First-principles data

With r2SCAN meta-GGA, we obtain for Rh2VTa (space group P4/mmm) a magnitude of the V spin magnetic moment with spin-orbit coupling of 1.04 μB. Calculations on VHgCsCl6 (space group C2) with r2SCAN+U+rVV10 yield a magnitude of the V spin magnetic moment with spin-orbit coupling of 1.74 μB. With r2SCAN meta-GGA, we obtain for Ir6FeW (space group P4/mmm) a magnitude of the Fe spin magnetic moment with spin-orbit coupling of 3.40 μB. With r2SCAN+rVV10, we obtain for MnBaSbF (space group P4/nmm) a magnitude of the Mn spin magnetic moment with spin-orbit coupling of 4.17 μB.